crystal	space group	case	functional	formation energy per atom [eV atom⁻¹]	expt.
Ac1 Br6 Y1	P-6, No. 174	-	r2SCAN+rVV10	-2.22	-
Sc2O3	R-3c	no spin	r2SCAN meta-GGA	-3.82	Sc2O3 (Ia-3): formation enthalpy = -455.4 kcal/mol (298 K)
F6 Pb1 Tl2	P-3m1, No. 164	-	r2SCAN+rVV10	-2.13	-
H6 La1 Th2	P-3m1, No. 164	-	r2SCAN+rVV10	-0.65	-
F5 Ni1 Sr1	C2/c, No. 15	-	r2SCAN+U	-2.90	-
RbNa2AuS2	Pnnm	-	HSE06 hybrid DFT	-1.02	-
CaAu4Zn2	I4/mmm	-	r2SCAN meta-GGA	-0.50	-
Cr4 O7 Sr3	Cmmm, No. 65	-	r2SCAN+U	-2.43	-
B4 Ir4 Ru1 Sr2	Fmmm, No. 69	-	r2SCAN meta-GGA	-0.56	-
K3Si3B2O10Br	C2	-	r2SCAN meta-GGA	-2.69	-
Br1 In1 Te2 Zn1	I-42d, No. 122	-	r2SCAN+rVV10	-0.64	-
Ag1 Cr2 S4	R3m, No. 160	-	r2SCAN meta-GGA	-0.73	-
Bi1 Cl2 Cu1 Se1	Cmcm, No. 63	-	r2SCAN+rVV10	-0.74	-
HfTiSi	R3m	-	r2SCAN+D3(BJ)	-0.23	-
Bi1 Rh1 Te1	P3m1, No. 156	-	r2SCAN+rVV10	-0.24	-
Cu1 Sc1 Zn2	Fm-3m, No. 225	-	r2SCAN meta-GGA	-0.28	-
ScO(OH) (scandium oxide hydroxide)	Cmc21, No. 36	-	r2SCAN+D4	-2.85	ScO(OH) (orthorhombic): formation enthalpy = -1093.3 kJ/mol (298 K)
Ce1 Ga1 In6	Fm-3m, No. 225	-	r2SCAN meta-GGA	-0.20	-
Be1 H1 Li2 Sb1	P3m1, No. 156	-	HSE06 hybrid DFT	-0.31	-
As1 Ga1 Ge3	R-3m, No. 166	-	r2SCAN+D4	-0.13	-
Ba3 Cl10 Pb2	Pnma, No. 62	-	r2SCAN+rVV10	-2.40	-
Pt1 V3	Pm-3m, No. 221	-	GGA-PBE	-0.24	-
F6 Pt1 Tl2	P-3m1, No. 164	-	r2SCAN meta-GGA	-1.86	-
Lu2 O4 Pb1	Cmcm, No. 63	-	r2SCAN meta-GGA	-2.99	-